* double perovskite strontium yttrium ruthenate: r2SCAN cell volume (Z = 2) 273.6 Å³
* Ta4W (R-3m): EAM (force field) cell volume (hexagonal axes, 15 atoms) 262.7 Å³, volume per atom 17.51 Å³
* K2Pd3S4 (Fmmm): r2SCAN cell volume 847.8 Å³, number of formula units Z 4
* Sc3Cu4Ge2Si2 (Immm): r2SCAN cell volume 335.5 Å³, number of atoms in the cell 22
* Ag2S8TiY2Zr (C2/m): r2SCAN cell volume (28 atoms) 639.8 Å³
* Cu3Fe4NaO12 (Im-3): r2SCAN cell volume (Z = 2) 368.4 Å³, volume per atom 9.210 Å³
* BaSrZn4In2Ga2 (Amm2): r2SCAN cell volume 459.8 Å³, number of formula units Z 2
* NbMoBeB2 (Cmcm): r2SCAN cell volume 203.8 Å³, number of atoms in the cell 20
* MoN3Y2 (C2/c): r2SCAN cell volume (Z = 8) 665.8 Å³
* ScVO4 (scandium orthovanadate) (Cmcm): r²SCAN+rVV10 cell volume 307.8 Å³, number of formula units Z 4
* BeCd3SeTe3 (Cm): SG4 cell volume (16 atoms) 467.8 Å³
* Ba3Mn4Pd2As6 (I4/mmm): r2SCAN cell volume 696.3 Å³, number of atoms in the cell 30, volume per atom 23.21 Å³
* O11Pb2Se2V2 (P-1): B3LYP cell volume (34 atoms) 515.8 Å³
* rutile tungsten(IV) oxide (P42/mnm): PBE cell volume 67.63 Å³, number of atoms in the cell 6
* Ca3CoO6 (Fm-3m): r2SCAN cell volume (Z = 4) 496.1 Å³, volume per atom 12.40 Å³
* CrRh6Ag (P4/mmm): r2SCAN cell volume 112.0 Å³, number of formula units Z 1